[HSE03+SOC] V5Ru (space group Cmmm): cell volume = 155.5 Å³, number of atoms in the cell = 12